Simulation summary

NaMn2AsTe in I41md, transition: Néel / r2SCAN+rVV10 fit to orders, Monte Carlo / antiferromagnetic ordering temperature T_N by total-energy mapping 477 K
orthorhombic F3KTi in Pnma, transition: Néel / r2SCAN+U fit to orders, Monte Carlo / antiferromagnetic ordering temperature T_N by total-energy mapping 19 K